First-principles data

DFT (r2SCAN) run on AuSc3O6 (gold scandium oxide) in P-1, no. 2 finished: rms displacement of Au along the a axis at 298 K = 0.061 Å, u_rms(Au) along b at 298 K = 0.051 Å, √⟨u_c²⟩ of Au at 298 K = 0.056 Å, rms displacement of Sc along the a axis at 298 K = 0.062 Å, u_rms(Sc) along b at 298 K = 0.069 Å, √⟨u_c²⟩ of Sc at 298 K = 0.073 Å
r²SCAN+rVV10 run on Ba3AlS4Br in Pnma finished: rms displacement of Ba along the a axis at 298 K = 0.111 Å, u_rms(Ba) along b at 298 K = 0.099 Å, √⟨u_c²⟩ of Ba at 298 K = 0.115 Å, rms displacement of Al along the a axis at 298 K = 0.096 Å, u_rms(Al) along b at 298 K = 0.087 Å, √⟨u_c²⟩ of Al at 298 K = 0.092 Å